{"compound": "Al₆C₃N₂", "space_group": "R3̄m, no. 166", "system": "free carriers (electrons)", "method": "HSE06 + spin-orbit coupling", "Seebeck coefficient S at T = 900 K and doping concentration 1e+18 cm⁻³ [μV K⁻¹]": -185, "Seebeck coefficient S at T = 900 K and doping concentration 1e+19 cm⁻³ [μV K⁻¹]": -211, "Seebeck coefficient S at T = 900 K and doping concentration 1e+20 cm⁻³ [μV K⁻¹]": -225, "Seebeck coefficient S at T = 900 K and doping concentration 1e+21 cm⁻³ [μV K⁻¹]": -62}
{"compound": "AuLaAs", "space_group": "P3m1, no. 156", "method": "PBEsol", "θ_D^el [K]": 241.8}
{"compound": "Ti₄Sr₃Cs₂O₁₁F₂(100) surface", "space_group": "Fmm2, no. 42", "method": "r2SCAN+rVV10", "surface energy σ [J/m^2]": 0.19}
{"compound": "WNb₉O₂₅", "space_group": "P4/n, no. 85", "method": "r2SCAN+U", "E_form [eV atom⁻¹]": -2.91}
{"compound": "Zr2Zn2In", "space_group": "Cmmm", "method": "r2SCAN", "5p orbital population per In atom (occupied states)": 2.7, "centre of gravity of the occupied In 5p states with respect to the Fermi energy [eV]": -2.51}
{"compound": "ZnFe₅", "space_group": "Cmmm, no. 65", "method": "r2SCAN", "volume per atom [A^3/atom]": 12.0}
{"compound": "La₆GeSe₃S₂", "space_group": "C2/m, no. 12", "method": "r2SCAN+rVV10", "Im ε_inter at ħω = 0.5 eV": 36, "Im ε_inter at ħω = 0.75 eV": 12, "Im ε_inter at ħω = 1 eV": 4.7, "Im ε_inter at ħω = 1.25 eV": 3.6, "Im ε_inter at ħω = 1.5 eV": 4.2, "Im ε_inter at ħω = 2 eV": 4.7}
{"compound": "Al₂CoPd₆", "space_group": "Fmmm, no. 69", "method": "r2SCAN", "remark": "not the ground state", "E_form [eV atom⁻¹]": -0.56}
{"compound": "NiUGe", "space_group": "Pnma, no. 62", "method": "r2SCAN, from the optical spectrum", "ω_p,intra [eV]": 0.90}
{"compound": "VTi₂C₂", "space_group": "C2/m, no. 12", "method": "r2SCAN", "shortest V–C distance [angstrom]": 1.99, "shortest Ti–C distance [angstrom]": 2.05}
{"compound": "VSr₂F₆", "space_group": "P2₁/c, no. 14", "method": "r2SCAN+U", "volume per atom [A^3/atom]": 15.1}
{"compound": "chalcopyrite-type FeAgS₂", "method": "r2SCAN", "highest spin magnetic moment among all atomic sites [μB]": 3.475}